DFT results

Compound, Space group, Functional, Remark, Result
AlInCu2S3Se, P1, PET-OMat-S (machine-learned potential), -, volume of the conventional unit cell 167.8 Å³; number of formula units Z 1
1T-chromium ditelluride, -, vdW-DF3-opt2, -, unit cell volume 75.42 Å³; number of atoms in the cell 3; volume per atom 25.14 Å³
TiHf2VSi4, Pmmm, PBE, -, unit cell volume 126.8 Å³; number of atoms in the cell 8; volume per atom 15.85 Å³
Pd3Hg2, C2/m, HISS, -, unit cell volume 169.5 Å³; number of atoms in the cell 10
Fe2RuBiO6, R3, PBEsol, doubtful, "unit cell volume (hexagonal axes, Z = 3) 338.8 Å³; volume per atom 11.29 Å³"
MoBe3N3, Cmcm, GAM, -, volume of the conventional unit cell (28 atoms) 293.9 Å³
wurtzite beryllium selenide, P63mc, PET-OMat-S (machine-learned potential), -, unit cell volume 69.56 Å³; number of formula units Z 2
Hf3Ge3N8, P-6, PET-OMAD-S+D3(BJ) (machine-learned potential), -, unit cell volume 200.0 Å³; number of formula units Z 1
Au5Ag2La4, P2/m, r2SCAN, -, cell volume V 280.2 Å³; number of formula units Z 1
aluminum nitride, P-6m2, rVV10, -, unit-cell volume 51.47 Å³; number of formula units Z 2
Ti2SiO, R3m, r2SCAN, -, unit-cell volume (hexagonal axes) 146.3 Å³; number of atoms in the cell 12
thallium(I) sulfide, P-3, r2SCAN+rVV10, -, cell volume V 260.6 Å³; number of formula units Z 3